First-principles data

At the DFT-r2SCAN level, Ca2Zn7Ga [P-4m2] shows a shortest Zn–Zn bond length of 2.46 Å, a distance between the nearest zinc and gallium atoms of 2.54 Å and a distance between the nearest calcium and zinc atoms of 3.19 Å. At the DFT-r2SCAN level, Sc4PtCu2Ga [R-3m] shows a density of states at the Fermi level with spin-orbit coupling of 0.68 per eV per atom.